DFT results

Task: estimate the r2SCAN result for Y2Ir7B3 [P6/mmm].
Answer: average Bader charge of Y 1.82 e, average Bader charge of Ir -0.56 e and average Bader charge of B 0.10 e

Task: estimate the r²SCAN+rVV10 result for Ag2InAlSe4 [I-4].
Answer: average Bader charge of Ag 0.34 e, average Bader charge of In 1.16 e, average Bader charge of Al 2.22 e and average Bader charge of Se -1.01 e

Task: estimate the r2SCAN result for lithium hexafluorohafnate (Li2HfF6) [P-31m].
Answer: average Bader charge of Li 0.92 e, average Bader charge of Hf 2.93 e and average Bader charge of F -0.80 e

Q: What does r²SCAN+rVV10 give for fluorosulfuryl azide (N3SO2F) [Cc]?
A: The average Bader charge of N is -0.14 e, the average Bader charge of S is 3.83 e, the average Bader charge of O is -1.34 e and the average Bader charge of F is -0.71 e.

Task: estimate the r2SCAN result for YHfGe [I4/mmm].
Answer: average Bader charge of Y 1.54 e, average Bader charge of Hf 0.64 e and average Bader charge of Ge -2.17 e

Q: What does r2SCAN give for La2MnAgAs2O2 [P-4m2]?
A: The average Bader charge of La is 2.02 e, the average Bader charge of Mn is 0.89 e, the average Bader charge of Ag is -0.11 e, the average Bader charge of As is -1.06 e and the average Bader charge of O is -1.35 e.

Task: estimate the r2SCAN result for Pt5Cu2In [Pbam].
Answer: average Bader charge of Pt -0.37 e, average Bader charge of Cu 0.42 e and average Bader charge of In 1.00 e

Q: What does r2SCAN give for La3Pd4Pt2Si6 [P4mm]?
A: The average Bader charge of La is 1.61 e, the average Bader charge of Pd is -0.88 e, the average Bader charge of Pt is -1.89 e and the average Bader charge of Si is 0.41 e.

Q: What does r2SCAN give for Ba5Ta2O10 [Cmc21]?
A: The average Bader charge of Ba is 1.57 e, the average Bader charge of Ta is 2.90 e and the average Bader charge of O is -1.37 e.

Q: What does r²SCAN+rVV10 give for Cm(H2PO2)3·H2O [P-1]?
A: The average Bader charge of Cm is 2.32 e, the average Bader charge of H is -0.27 e, the average Bader charge of P is 3.44 e and the average Bader charge of O is -1.49 e.

Q: What does r2SCAN give for VNi2Ir2 [C2/m]?
A: The average Bader charge of V is 1.30 e, the average Bader charge of Ni is 0.00 e and the average Bader charge of Ir is -0.65 e.

Task: estimate the r2SCAN result for zirconium diphosphide (ZrP2) [Pnma].
Answer: average Bader charge of Zr 1.79 e and average Bader charge of P -0.90 e

Q: What does r2SCAN give for Co2Rh4Ir3 [C2/m]?
A: The average Bader charge of Co is 0.50 e, the average Bader charge of Rh is -0.04 e and the average Bader charge of Ir is -0.28 e.

Q: What does r2SCAN give for CaNi4Ge2 [P42/mnm]?
A: The average Bader charge of Ca is 1.35 e, the average Bader charge of Ni is -0.20 e and the average Bader charge of Ge is -0.27 e.

Q: What does r2SCAN give for Y2FeRh2Ir2B4 [Fmmm]?
A: The average Bader charge of Y is 1.78 e, the average Bader charge of Fe is -0.13 e, the average Bader charge of Rh is -0.46 e, the average Bader charge of Ir is -0.94 e and the average Bader charge of B is -0.16 e.

Q: What does r²SCAN+rVV10 give for InSnF3 [P21/m]?
A: The average Bader charge of In is 0.89 e, the average Bader charge of Sn is 1.56 e and the average Bader charge of F is -0.81 e.